ZnWO4 [P2/c] (at 300 K) was studied in r2SCAN, where its 3rd-order/2nd-order force ratio in percent for thermal displacements with classical statistics equals 14, its percent 4-phonon contribution to τ⁻¹ of heat-carrying phonons equals 8 and its coherences' conductivity κC as a percentage of total lattice thermal conductivity equals 8.
The (010) surface of SrYAuSe3 [P21/m] (8.2 Å film) was studied in HSE06, where its calculated lowest direct band-gap energy E_dir equals 2.853 eV.
intermetallic TaPt₂Ni [I4̄m2, no. 119] was studied in EAM (force field), where its lowest optical phonon frequency at Γ (imaginary shown as negative) equals 97.32 cm-1.
Within r2SCAN+rVV10, NaBr(100) (Fm3̄m) on a Bi₂Se₃(0001) (R3̄m) substrate is found to have an interface separation energy of 0.192 J/m², a minimum interfacial distance of 3.41 Å and an interface dipole potential step ΔV of -0.0458 eV.
Zn3PI3 [Pm] was studied in PET-OMAD-S (machine-learned potential), where its lowest optical phonon frequency at Γ (imaginary shown as negative) equals 34.59 cm-1.
Within r2SCAN, intermetallic LaScIn₆ [P4/mmm, no. 123] is found to have a dNN(In–In) of 3.18 Å, a Sc–In nearest-neighbor distance of 3.18 Å and a La–In nearest-neighbor distance of 3.29 Å.
Within r2SCAN, BaSnNb2O8 [C2/m] is found to have a per-atom electron population of the occupied Ba(5p) states of 5.9, a Ba 5p-band center vs. VBM (occupied states) of -10.05 eV, a per-atom electron population of the occupied Sn(5s) states of 0.6, a Sn 5s-band center vs. VBM (occupied states) of -6.12 eV, a per-atom electron population of the occupied Sn(5p) states of 0.8 and a Sn 5p-band center vs. VBM (occupied states) of -3.83 eV.
delafossite CuInO₂ was studied in r2SCAN, where its peak center of the strongest Raman line equals 671 cm-1, its area fraction of the most intense Raman line in per cent equals 84, its scattering efficiency of the most intense Raman band equals 88 ×10⁻⁹ per cm per sr, its Raman scattering efficiency integrated over the whole spectrum equals 100 ×10⁻⁹ per cm per sr and its average electronic dielectric constant equals 4.99.
Hg₃As₄O₁₂Cl₂ [P1̄, no. 2] was studied in r2SCAN+rVV10, where its ρ_calc equals 6.17 g/cm^3 and its cohesive energy (E_coh) equals 3.56 eV per atom.
Within r2SCAN+rVV10, rock salt BaTe (at 300 K) is found to have a 3rd-order/2nd-order force ratio in percent for thermal displacements with classical statistics of 20, a percent 4-phonon contribution to τ⁻¹ of heat-carrying phonons of 20 and a coherences' conductivity κC as a percentage of total lattice thermal conductivity of 0.00.
Within r2SCAN+U, the nickel iridium fluoride NiIrF₆ [R3̄, no. 148] is found to have a Pugh ratio (K/G) of 1.47, a longitudinal sound velocity vL of 3.68 km/s, a S-wave velocity VS of 2.20 km/s, a Debye sound velocity vD of 2.43 km/s, a TD of 316 K and a κL,min of 0.85 W/mK.
Cu2FeAlO4 [P-3m1] was studied in HSE06, where its maximum IR mode intensity calculated with HSE06 equals 1906 km/mol per formula unit, its volume-normalized sum of all IR mode intensities calculated with HSE06 equals 63.20 km/mol per Å³, its fraction of the total IR intensity in the strongest line (HSE06) equals 35 % and its maximum phonon frequency ω_max at Γ (HSE06, no NAC) equals 780 cm-1.
Pd4PtAu3 [I4/mmm] was studied in r2SCAN, where its electric field gradient Vzz at Pd equals 1.79 ×10²¹ V/m², its Pd quadrupolar asymmetry parameter ηQ equals 0.20, its Pd quadrupolar coupling magnitude equals 28.6 MHz and its position of the highest-frequency peak in the palladium NQR spectrum equals 8.50 MHz.
Within r2SCAN, K3Eu(PO4)2 [P21/m] is found to have a conduction-band density-of-states effective mass of 8.3 m_0, an effective density of states in the conduction band at 300 K of 6e+20 per cm³, a separation between the lowest conduction band and the next one of the same spin of 0.00 eV, a separation between Ec↑ and Ec↓ of 3.94 eV, a hole effective mass mh* of 11 m_0 and a valence-band density-of-states effective mass of 11 m_0.
Within r2SCAN+rVV10 with HSE06 band edges, I4/mmm In(101) on P-3m1 CaI2(0001) (remark: this method failed a lab check: a barrier's change between two metals on one substrate) is found to have a barrier height ΦBn of 1.17 eV and a barrier height ΦBp of 3.11 eV.
intermetallic Sc₂FeCo₃ [R3̄m, no. 166] was studied in PBEsol, where its speed of sound (shear waves, polycrystal) equals 2.993 km/s and its Debye temperature from elastic constants equals 420.4 K.
the cesium gallium bromide CsGaBr₄ [Pna2₁, no. 33] was studied in r2SCAN, where its calculated electronic band gap equals 4.11 eV.
Within r2SCAN, Ca2CuIrO6 [C2/m] is found to have a net magnetization of 0.00 μ_B/atom.
Mn incorporated on the Bi sublattice in ordered Bi₂Se₁.₅S₁.₅ [Pmc2₁, no. 26] (site 2b at 0.5 0.42 0.97) was studied in r2SCAN+rVV10 with HSE06 band edges, where its unpaired-electron count n_unp at a net charge of +3 equals 3.
intermetallic Sr₂Pt₄ZnIn₃ [P4̄m2, no. 115] was studied in r2SCAN, where its ρ_calc equals 10 g/cm^3.
Holes in TlYS2 [R-3m] was studied in HSE06 + SOC, where its peak thermoelectric power factor per relaxation time at 300 K equals 2.8 ×10¹⁰ W/(m K² s), its peak thermoelectric power factor per relaxation time at 600 K equals 7.6 ×10¹⁰ W/(m K² s) and its peak thermoelectric power factor per relaxation time at 900 K equals 14 ×10¹⁰ W/(m K² s).
a film of Ca(110) (Fm3̄m) on MgSc₂S₄(110) (Fd3̄m) was studied in r2SCAN+rVV10 with HSE06 band edges (remark: this method failed a lab check: a barrier's change between two metals on one substrate), where its barrier height ΦBn equals 0.01 eV and its barrier height ΦBp equals 2.59 eV.
Within r2SCAN, intermetallic La₂RuAg [P2/m, no. 10] is found to have an atomic volume of 25.4 Å^3/atom.
Ag2AsPSe4 [P1] was studied in HSE06, where its calculated electronic band gap equals 2.20 eV.